Simulation summary

Within r2SCAN, the (20-1) facet of NiPt₃B₂ (nickel platinum boride) (No. 12) (top layer Pt, then PtB) is found to have an outward relaxation of surface Pt atoms relative to the slab center of -0.17 Å.

FeSi-type PtAl was studied in r2SCAN, where its Pt RMS displacement per axis at 298 K equals 0.068 Å and its Al RMS displacement per axis at 298 K equals 0.073 Å.

intermetallic Mg₂ZnGa₃ (No. 8) was studied in r2SCAN, where its unscreened Drude ħω_p equals 5.66 eV, its minimum unscreened plasma energy over polarizations equals 4.82 eV, its lowest-energy plasmon equals 13.39 eV, its localized surface plasmon resonance quality factor −ε1/ε2 at 633 nm equals 0.07, its opaque-surface solar absorptance α_sol equals 34 % and its luminous transmittance T_lum for a 10 nm thin film equals 7 %.

Be2PoTe (Pna21) was studied in HSE06+D3, where its calculated Eg^dir equals 2.55 eV, its bandgap calculated with spin–orbit coupling (SOC) equals 1.91 eV and its calculated density equals 6.58 g/cc.

Within r2SCAN, intermetallic Mo₂NiRh₉ (No. 2) is found to have a mean atomic volume of 13.8 Å3/atom.

Within r2SCAN, Nb2Ru5SnB2 (P4/mbm) is found to have a Vzz at the Nb nucleus of 4.93 ×10²¹ V/m², an asymmetry parameter η of the Nb EFG tensor of 0.81, an abs(CQ) for Nb of 38.1 MHz, a highest ν_NQR(Nb) of 6.00 MHz, a Vzz at the Sn nucleus of 9.00 ×10²¹ V/m² and an asymmetry parameter η of the Sn EFG tensor of 0.00.

Within r2SCAN, PtSe (P42/mmc) (at 300 K) is found to have a frequency at 50% cumulative lattice thermal conductivity of 45 cm⁻¹ and a frequency at 90% cumulative lattice thermal conductivity of 97 cm⁻¹.

Within r2SCAN, β-HfMo2O8 (C2/c) is found to have a softest optical mode frequency at q = 0 (negative if unstable) of 68.84 cm⁻¹.

ordered In₀.₆Al₀.₄As₀.₄Sb₀.₆ (No. 8) was studied in HSEsol, where its calculated smallest direct gap equals 0.723 eV.

Within r2SCAN+rVV10, C₁₀H₁₄ClMnN₅O₅ (No. 2) is found to have an energy above the convex hull of 310 meV/atom, an E_coh of 4.58 eV per atom and a calculated density of 1.82 g/cc.

Ba10Cu5O17 (P-1) was studied in r2SCAN, where its total magnetic moment per atom equals 0.00 μB/atom.

Within r2SCAN, intermetallic RuPt₆Zn (No. 123) is found to have a CIELAB lightness L* of 87, a CIELAB a* of 0.00, a CIE b* of 2 and a chroma in the CIE L*a*b* colour space of 2.

Within r2SCAN, La3Mg2 (I4/mmm) is found to have a shear modulus μ of 20.5 GPa, a Young's modulus (Y) of 50.2 GPa, a transverse contraction ratio of 0.22, a calculated density of 4.68 g/cc, a bulk modulus B of 30.3 GPa and an AU of 2.1.

Within r2SCAN, CaAlIO₆ (No. 163) is found to have a mean atomic volume of 12.2 Å3/atom.

intermetallic LaMgPd₂Ga (No. 119) was studied in r2SCAN, where its (ρλ)_max (worst transport axis) equals 20.0 ×10⁻¹⁶ Ω m².

HoTe₂O₅Cl (No. 2) was studied in HSE06 (remark: 4f levels left out), where its calculated Eg^dir equals 4.00 eV, its bandgap calculated with spin–orbit coupling (SOC) equals 3.95 eV and its calculated minimum direct band gap with spin-orbit coupling equals 3.95 eV.

Ca₃Al₂TiSi₃O₁₃F₂ (No. 2) was studied in r2SCAN, where its shortest Si–O bond length equals 1.63 Å, its shortest Al–F bond length equals 1.83 Å, its shortest Ti–O bond length equals 1.84 Å, its shortest Ca–O bond length equals 2.24 Å and its shortest Ca–F bond length equals 2.28 Å.

intermetallic Ba₂Sr₃Ag₄ (No. 14) was studied in r2SCAN, where its avg. Bader vol. (Ba) equals 34.8 Å^3, its avg. Bader vol. (Sr) equals 24.2 Å^3 and its avg. Bader vol. (Ag) equals 44.4 Å^3.

MgSiTeO6 (P-31c) was studied in r2SCAN, where its ε(0) equals 9.2.

ordered LaZnIn₀.₅Ga₀.₅ (No. 156) was studied in r2SCAN, where its abs(CQ) for Ga equals 14.2 MHz and its highest ν_NQR(Ga) equals 7.09 MHz.

In experiments on CaTa2O6 (phase not stated), the band gap is 4.0 eV. CaTa₂O₆ (calcium tantalum oxide) (No. 31) was studied in r2SCANh, where its calculated energy band gap equals 4.04 eV.

Y₄GeSeS₂ (No. 10) was studied in r2SCAN, where its Vzz at the Ge nucleus equals -0.50 ×10²¹ V/m², its asymmetry parameter η of the Ge EFG tensor equals 0.95, its abs(CQ) for Ge equals 2.35 MHz, its highest ν_NQR(Ge) equals 0.362 MHz, its Vzz at the Se nucleus equals -2.67 ×10²¹ V/m² and its asymmetry parameter η of the Se EFG tensor equals 0.92.

Within r2SCAN, intermetallic Ti₂PdSn (No. 123) is found to have a ratio of absorption cross-section to particle volume for a small sphere suspended in water at wavelengths of 400 to 700 nm of 18 μm²/μm³ and a ratio of absorption cross-section to particle volume for a small sphere suspended in water at wavelengths of 700 to 1350 nm of 5.8 μm²/μm³.

Within r2SCAN, Ti₄CN₃ (No. 13) is found to have a ΔEf of -1.76 eV per atom.

Sm₂Ta₂O₇Cl₂ (No. 12) (600 K) was studied in r2SCAN, where its median speed of heat-carrying phonons along the lowest-κ direction equals 1.9 km s⁻¹ and its median phonon scattering time for heat-carrying modes in the direction of poorest heat conduction equals 7.2 ps.

Within r2SCAN shifted to the HSE06 gap, Tc₂O₃F₂ (No. 2) is found to have a n (λ = 589 nm, E at 40° to c) of 2.55, a real part of the refractive index at 589 nm with the electric field 47° off the a axis of 2.76 and a principal refractive index at 589 nm (42° from b) of 3.78.

Within r2SCAN with HSE06 band edges, a missing bismuth atom in antiperovskite Mg₃BiN is found to have a no. of unpaired electrons for defect charge +3 of 0.00, a no. of unpaired electrons for defect charge +2 of 1 and a no. of unpaired electrons for defect charge +1 of 0.00.

Within r2SCAN, CaPt₂Si₂ (calcium platinum silicide) (No. 129) is found to have a ΔEf of -1.01 eV per atom.

The (10-11) facet of CdAl₂O₄ (cadmium aluminum oxide) (No. 166) was studied in r2SCAN, where its surface energy σ equals 0.59 J/m².

intermetallic Y₃FePt₁₂ (No. 123) was studied in r2SCAN, where its Vzz at the Fe nucleus equals -1.44 ×10²¹ V/m² and its asymmetry parameter η of the Fe EFG tensor equals 0.00.

Li₂NiSnO₄ (lithium nickel tin oxide) (No. 91) was studied in r2SCAN+U, where its ΔEf equals -1.90 eV per atom.

Within r2SCAN, intermetallic Zr₂NiAl₈ (No. 123) is found to have a (ρλ)_max (worst transport axis) of 21.0 ×10⁻¹⁶ Ω m².